NiPtZn6 (space group P4/nmm), 2 + 2 superlattice; vdW-DF3-opt2; electronic DOS in a window of about ±0.4 eV centered on the Fermi energy: 0.262 states/eV per atom